DFT results

Q: What does PET-OMAD-S (machine-learned potential) give for Sc4RuZnGa2 (space group R-3m)?
A: The volume of the conventional unit cell (hexagonal axes) is 419.0 Å³ and the number of formula units Z is 3.

Q: What does OFR2 give for hcp Ir?
A: The unit cell volume (2 atoms) is 28.41 Å³.

Task: estimate the rev-vdW-DF2 result for PdAu2F5 (space group C2/m).
Answer: unit cell volume (16 atoms) 256.4 Å³

Task: estimate the DFT-PBE result for WTeO6 (space group P4mm) (remark: doubtful).
Answer: volume of the conventional unit cell 111.8 Å³ and number of atoms in the cell 8

Q: What does DFT-PBEsol give for Zn4SiGe3As8 (space group C2)?
A: The volume of the unit cell is 713.2 Å³ and the number of formula units Z is 2.

Q: What does HSE12 give for A15 Fe (space group Pm-3n)?
A: The volume of the conventional unit cell is 102.9 Å³ and the number of atoms in the cell is 8.

Q: What does DFT-r2SCAN give for MoPt2Al7 (space group I4/mmm)?
A: The unit-cell volume (Z = 2) is 326.0 Å³ and the volume per atom is 16.30 Å³.

Q: What does HSE06+D3(BJ) give for NpO2F2 (space group R-3m)?
A: The volume of the conventional unit cell (hexagonal axes, Z = 3) is 224.2 Å³ and the volume per atom is 14.95 Å³.

Q: What does DFT (LDA) give for B1 InN?
A: The cell volume is 99.20 Å³ and the number of formula units Z is 4.

Q: What does PET-OMAD-S (machine-learned potential) give for Ta5Pb (space group Cmmm)?
A: The volume of the unit cell is 220.8 Å³, the number of atoms in the cell is 12 and the volume per atom is 18.40 Å³.

Q: What does r2SCAN+rVV10 give for NiAl2 (space group Immm)?
A: The volume of the conventional unit cell (6 atoms) is 84.88 Å³.

Task: estimate the DFT-PBE result for K5Mn6Sb4As2 (space group I4/mmm).
Answer: conventional cell volume 909.5 Å³ and number of atoms in the cell 34